Calculations on orthorhombic Ca2Cu2Te3 (Pnma) with r2SCAN yield a theoretical density of 5.31 g/cm³, an E_hull (compound itself excluded from the hull) of 98 meV per atom and a cohesive energy of 3.71 eV atom⁻¹. With r²SCAN+rVV10, we obtain for Cu(HSeO3)2·2H2O (P21/c) a √⟨u_a²⟩ of Cu at 298 K of 0.114 Å, a root mean square displacement (RMSD) of Cu along the crystallographic b axis at 298 K of 0.124 Å, a u_rms of Cu along c at 298 K of 0.092 Å, a √⟨u_a²⟩ of H at 298 K of 0.184 Å, a root mean square displacement (RMSD) of H along the crystallographic b axis at 298 K of 0.182 Å and a u_rms of H along c at 298 K of 0.169 Å. With r²SCAN+U+rVV10, we obtain for monoclinic Cu7O32RuV8 (C2/m) a G-modulus of 54 GPa and a Young's modulus of elasticity of 139 GPa. With r2SCAN, we obtain for orthorhombic AlAu2Ca (Pnma) a cell volume per atom of 20.4 Å^3/atom. With r2SCAN, we obtain for rhombohedral BeS (beryllium monosulfide) (R3m) a mean Be on-site force constant of 150 N/m and a mean S on-site force constant of 197 N/m. Calculations on CsRb2HTe (P4/mmm) with HSE06 yield a theoretical bandgap energy of 3.10 eV. Calculations on orthorhombic AuCaMg (Pnma) with r2SCAN yield a Ca 3d PDOS at EF (states/eV/Ca atom) of 0.48 and an Au 5d PDOS at EF (states/eV/Au atom) of 0.038. Calculations on monoclinic ClInO3Te (P21/c) with r²SCAN+rVV10 yield an elastic tensor component C44 of 43.0 GPa, an elastic tensor component C55 of 21.0 GPa, an elastic tensor component C66 of 11.5 GPa, an elastic tensor component C15 of 2.3 GPa, an elastic tensor component C25 of -4.8 GPa and an elastic tensor component C35 of -18.6 GPa. With r2SCAN, we obtain for cubic cadmium monosulfide (F-43m) (temperature: 300) a κph ∥ c (300 K, BTE, r2SCAN) of 15.16 W/m·K. In experiments on CdS (phase not stated), the thermal conductivity is 20 W/(m K) (along c, 300 K, impurities at least 1e16 cm-3). Calculations on Ru2CuAl3 (Cmmm) with r²SCAN, for the best-conducting or the mean polarisation (remark: above a zero of ε1 at 2.11 eV that is too damped to count) yield an Epl of the lowest plasmon mode (best-conducting or average polarization) of 20.93 eV. Calculations on triclinic ReTe2 (rhenium ditelluride) (P-1) with GW (G₀W₀@r²SCAN) yield a theoretical min. direct gap of 1.37 eV, a Z factor at the valence band edge of 0.77, a QP renormalization factor Z_CBM of 0.75, a theoretical Eg (with SOC) of 0.94 eV and a theoretical direct band gap with SOC of 1.30 eV. Calculations on MgAg5Zn4 (P4/mmm) with r2SCAN yield a bulk modulus K of 97 GPa.